Compound & Space group & Method & Remark & Result \\
\hline
tetragonal Mn4SiTe2 & I4/mmm & r2SCAN+rVV10 & - & shear modulus G 21 GPa; tensile modulus 50 GPa \\
tetragonal MnMoV2 & P4/mmm & r2SCAN & - & mean atomic spin moment of vanadium including its induced spin density 1.12 μB; mean atomic spin moment of manganese including its induced spin density 2.62 μB \\
orthorhombic Fe2CsSe3 & Cmcm & r2SCAN & - & mean-field critical temperature 1740 K; Curie–Weiss temperature -1200 K; energy span of the magnon dispersion 273 meV; maximum magnon velocity 84 km/s \\
Li3NbSe2Te2 & Cmm2 & PBEsol & doubtful: two programs disagree under PBEsol & mean atomic volume 32.0 Å^3/atom \\